Calculated properties

compound  symmetry  method  result
Y₂WRu₅B₂  P4/mbm, #127  r2SCAN  minimum ruthenium–boron bond distance d_min 2.24 Å; minimum tungsten–ruthenium bond distance d_min 2.66 Å; minimum yttrium–boron bond distance d_min 2.78 Å
C₂₀H₂₄N₂O₆  P-1, #2  r2SCAN+rVV10  minimum carbon–hydrogen bond distance d_min 1.08 Å; minimum carbon–nitrogen bond distance d_min 1.30 Å; minimum carbon–oxygen bond distance d_min 1.34 Å; shortest C–C distance 1.39 Å
La6SbP2S3  C2/m  r2SCAN+rVV10  minimum lanthanum–sulfur bond distance d_min 2.93 Å; minimum lanthanum–phosphorus bond distance d_min 2.97 Å; minimum lanthanum–antimony bond distance d_min 3.12 Å
NaTlMoBr6  P-31c  r2SCAN+U+rVV10  minimum molybdenum–bromine bond distance d_min 2.62 Å; minimum sodium–bromine bond distance d_min 2.95 Å; minimum thallium–bromine bond distance d_min 2.99 Å
AlTaVO₆  P4₂nm, #102  r2SCAN+U  minimum aluminum–oxygen bond distance d_min 1.90 Å; minimum vanadium–oxygen bond distance d_min 1.91 Å; minimum tantalum–oxygen bond distance d_min 1.94 Å
FrCmCl₄  P-1, #2  r2SCAN+rVV10  Cm–Cl nearest-neighbor distance 2.69 Å; minimum francium–chlorine bond distance d_min 3.42 Å
Ga₂GeTe₄  I-42m, #121  r2SCAN+rVV10  minimum gallium–tellurium bond distance d_min 2.65 Å; minimum germanium–tellurium bond distance d_min 2.88 Å
FrZnCmSe₃  Cmcm, #63  r2SCAN+rVV10  minimum zinc–selenium bond distance d_min 2.43 Å; Cm–Se nearest-neighbor distance 2.90 Å; minimum francium–selenium bond distance d_min 3.68 Å
Cs4ThNp3Se8  R-3m  r2SCAN+rVV10  minimum thorium–selenium bond distance d_min 2.94 Å; minimum neptunium–selenium bond distance d_min 2.96 Å; minimum cesium–selenium bond distance d_min 3.57 Å
C₁₈H₁₃BrN₂O₂  Pc, #7  r2SCAN+rVV10  minimum hydrogen–oxygen bond distance d_min 1.00 Å; minimum hydrogen–nitrogen bond distance d_min 1.03 Å; minimum carbon–hydrogen bond distance d_min 1.08 Å; minimum carbon–oxygen bond distance d_min 1.23 Å; minimum carbon–nitrogen bond distance d_min 1.29 Å; shortest C–C distance 1.37 Å
Sc₆C₂NS₃  C2/m, #12  r2SCAN  minimum scandium–carbon bond distance d_min 2.32 Å; minimum scandium–nitrogen bond distance d_min 2.32 Å; minimum scandium–sulfur bond distance d_min 2.62 Å
Ni₂PdSe₆  C2/m, #12  r2SCAN+rVV10  minimum nickel–selenium bond distance d_min 2.37 Å; minimum palladium–selenium bond distance d_min 2.50 Å
Heusler Ir2MnAl  Fm-3m  r2SCAN  minimum iridium–aluminum bond distance d_min 2.61 Å; minimum iridium–manganese bond distance d_min 2.61 Å
Fe₄Zn₉  I-43m, #217  r2SCAN  shortest Fe–Fe distance 2.46 Å; shortest Zn–Zn distance 2.54 Å; minimum iron–zinc bond distance d_min 2.56 Å
ZrNiIn  Pmma, #51  r2SCAN  shortest Ni–Ni distance 2.49 Å; minimum nickel–indium bond distance d_min 2.61 Å; minimum zirconium–nickel bond distance d_min 2.68 Å
NbPd6In  P4/mmm  r2SCAN  minimum niobium–palladium bond distance d_min 2.75 Å; shortest Pd–Pd distance 2.75 Å; minimum palladium–indium bond distance d_min 2.80 Å
Y₆Co₂Al  Immm, #71  r2SCAN  shortest Co–Co distance 2.16 Å; minimum yttrium–cobalt bond distance d_min 2.83 Å; minimum yttrium–aluminum bond distance d_min 3.02 Å
BaLaRh4  F-43m  r2SCAN  shortest Rh–Rh distance 2.73 Å; minimum barium–rhodium bond distance d_min 3.21 Å; minimum lanthanum–rhodium bond distance d_min 3.21 Å
TlBiMnBr₆  P-31c, #163  r2SCAN+U+rVV10  minimum manganese–bromine bond distance d_min 2.70 Å; minimum bismuth–bromine bond distance d_min 2.87 Å; minimum thallium–bromine bond distance d_min 3.26 Å
Co(IO₃)₂·4H₂O  P2₁/c, #14  r2SCAN+rVV10  minimum hydrogen–oxygen bond distance d_min 0.98 Å; minimum iodine–oxygen bond distance d_min 1.81 Å; minimum cobalt–oxygen bond distance d_min 2.00 Å
KBe₂NpBr₈  R-3, #148  r2SCAN+rVV10  minimum beryllium–bromine bond distance d_min 2.09 Å; minimum neptunium–bromine bond distance d_min 2.90 Å; minimum potassium–bromine bond distance d_min 3.70 Å
KPu3Cl8  Pm-3m  r2SCAN+rVV10  minimum plutonium–chlorine bond distance d_min 2.95 Å; minimum potassium–chlorine bond distance d_min 3.05 Å
Ba₂CuTeS₅  Cmc2₁, #36  r2SCAN+rVV10  minimum copper–sulfur bond distance d_min 2.19 Å; minimum tellurium–sulfur bond distance d_min 2.43 Å; minimum barium–sulfur bond distance d_min 3.04 Å
EuNpO₄  C2/c, #15  r2SCAN+U  minimum neptunium–oxygen bond distance d_min 2.00 Å; minimum europium–oxygen bond distance d_min 2.36 Å
Y2InGa9  P4/mmm  r2SCAN  shortest Ga–Ga distance 2.94 Å; minimum indium–gallium bond distance d_min 3.00 Å; minimum yttrium–gallium bond distance d_min 3.00 Å
Rb₂LiNbS₄  P-1, #2  r2SCAN+rVV10  minimum niobium–sulfur bond distance d_min 2.26 Å; minimum lithium–sulfur bond distance d_min 2.38 Å; minimum rubidium–sulfur bond distance d_min 3.28 Å
K₃U₂HfS₆  C2/m, #12  r2SCAN  minimum hafnium–sulfur bond distance d_min 2.62 Å; minimum uranium–sulfur bond distance d_min 2.81 Å; minimum potassium–sulfur bond distance d_min 3.11 Å
Hf₃Ru₃GeAs₂  P-62m, #189  r2SCAN  minimum ruthenium–germanium bond distance d_min 2.52 Å; minimum ruthenium–arsenic bond distance d_min 2.53 Å; minimum hafnium–arsenic bond distance d_min 2.76 Å
Ca5Pt4Ag  P4/mmm  r2SCAN  minimum calcium–platinum bond distance d_min 2.97 Å; minimum calcium–silver bond distance d_min 3.20 Å
VFe₆Sn  P4/mmm, #123  r2SCAN  shortest Fe–Fe distance 2.51 Å; minimum vanadium–iron bond distance d_min 2.51 Å; minimum iron–tin bond distance d_min 2.62 Å
OsAsTe  P21/c  r2SCAN  minimum osmium–arsenic bond distance d_min 2.44 Å; minimum osmium–tellurium bond distance d_min 2.67 Å
CaMgIn₄  Immm, #71  r2SCAN  shortest In–In distance 2.91 Å; minimum magnesium–indium bond distance d_min 3.15 Å; minimum calcium–indium bond distance d_min 3.36 Å